formula; space group; system; method; remark; result
Mn4CuS8; F-43m; (001) surface, 9.2 Å film; GGA-PBEsol; "not the ground state; doubtful"; surface electron affinity 5.39 eV
Cd7ZnTe8; F-43m; interstitial Te, in the growth that favours it most; r²SCAN+rVV10 with HSE06 band edges; -; "formation energy with Fermi level at valence band top (charge +2) 1.42 eV; formation energy with Fermi level at valence band top (charge +1) 1.20 eV; formation energy with Fermi level at valence band top (charge 0) 1.51 eV; formation energy with Fermi level at valence band top (charge -1) 3.94 eV; formation energy with Fermi level at valence band top (charge -2) 5.41 eV"